Calculated properties

Task: estimate the r2SCAN+U+rVV10 result for the (11-1) surface of CoPO3F·3H2O [P-1] (ending in 2 O over 2 H).
Answer: surface energy per unit area 0.46 J/m^2

Q: What does r2SCAN + SOC give for rubidium diuranate [P21/c, monoclinic]?
A: The intrinsic σ/τ at 900 K is 0.00042 ×10¹⁸ per Ω m s.

Task: estimate the r²SCAN result for Sc2Cu2Ga [Immm, orthorhombic].
Answer: CIE L* 79, CIE a* 3, CIELAB b* 13 and metric chroma C*ab 13

Task: estimate the r2SCAN+U result for Ba4NdMn3O12 [R-3m, rhombohedral].
Answer: per-atom electron population of the occupied Ba(5p) states 5.9, occupied Ba 5p band centre relative to EF -10.78 eV, per-atom electron population of the occupied Nd(5d) states 1.4, occupied Nd 5d band centre relative to EF -2.63 eV, per-atom electron population of the occupied Mn(3d) states 4.8 and occupied Mn 3d band centre relative to EF -3.47 eV